Calculated properties

When hexagonal BP in P-6m2, No. 187 is calculated with SevenNet-l3i5 (machine-learned potential) (remark: doubtful: it relaxed to a cell whose proportions differ from the given one's by over 8%), the unit-cell volume (Z = 1) is 21.74 Å³.
When monoclinic Sc2InGaAl2N6 in C2, No. 5 is calculated with GGA-PBE, the cell volume is 253.3 Å³ and the number of atoms in the cell is 24.